formula  space group  functional  result
Fr₂EuP₂O₇  C2/c, monoclinic  r²SCAN  separation of the two highest valence bands in the VBM spin channel 0.00 eV
IrCuAl2  Fm-3m  LDA  volume per atom 13 Å³ per atom
Cu3(PO4)F3  R3  r²SCAN  conduction-band density-of-states effective mass 4.5 m₀; effective density of states in the conduction band at room temperature 2.4e+20 per cm³; splitting between the lowest CB and the next like-spin CB 0.11 eV; hole effective mass m_h* 21 m₀; hole density-of-states effective mass 25 m₀; N_V (300 K) 3.1e+21 per cm³
Na₂SrCeO₄  P2/m, monoclinic  r²SCAN  volume per atom 15 Å³ per atom
CaMnO3  Pnma  r2SCAN+U+rVV10  volume per atom 10 Å³ per atom
Zr₃NiIr₂Ga₂Al  Amm2, orthorhombic  r²SCAN  44 component of the elastic stiffness tensor in Voigt notation 77.8 GPa; 55 component of the elastic stiffness tensor in Voigt notation 101 GPa; 66 component of the elastic stiffness tensor in Voigt notation 99.6 GPa
P3̄m1 SrMg₂Sb₂(0001)/I4̄2d CuGaSe₂(110) interface  -  r2SCAN+rVV10 with HSE06 band edges  valence band offset (SrMg₂Sb₂ relative to CuGaSe₂) 0.367 eV; conduction band offset (SrMg₂Sb₂ relative to CuGaSe₂) 0.298 eV
FeCoAlB₂  Amm2, orthorhombic  r2SCAN + spin-orbit coupling  orbital contribution to the Co magnetic moment with spins oriented along the a axis 0.030 μ_B; Co orbital magnetic moment (spin quantization axis along c) 0.009 μ_B